DFT results

LuYRh2 (space group No. 123) by DFT-r2SCAN → unit-cell volume 153.8 Å³, number of formula units Z 2
LaCo2NiCu2 (space group No. 66) by DFT-PBEsol → cell volume 339.5 Å³, number of atoms in the cell 24, volume per atom 14.15 Å³
Sr3Cr2O8 (space group C2) by r²SCAN+U → unit cell volume (Z = 2) 359.8 Å³
L10 FePt (space group P4/mmm) by DFT-r2SCAN → unit cell volume (Z = 1) 27.82 Å³
Cs2RbBi2NbV2O12 (space group No. 15) by DFT-PBEsol → unit-cell volume (80 atoms) 1411 Å³
Hf4MoN3 (space group No. 194) by DFT-r2SCAN → cell volume (Z = 2) 215.5 Å³
V2Se3 (space group No. 2) by PET-OMat-S (machine-learned potential) (remark: not the ground state) → unit-cell volume (20 atoms) 377.2 Å³, volume per atom 18.86 Å³
β-zirconium monosilicide (space group No. 63) by DFT-PBEsol → conventional cell volume (8 atoms) 137.9 Å³
PtNbNBr4 (space group No. 5) by r²SCAN+rVV10 → unit-cell volume 362.6 Å³, number of atoms in the cell 14
alpha'-strontium orthosilicate by r²SCAN+rVV10 → cell volume V 383.6 Å³, number of formula units Z 4
Sc3Al2N5 (space group R-3m) by PET-OMAD-S (machine-learned potential) → conventional cell volume (hexagonal axes, 30 atoms) 300.3 Å³
Nb6MoB8C3 (space group No. 164) by DFT-r2SCAN → cell volume (Z = 1) 176.4 Å³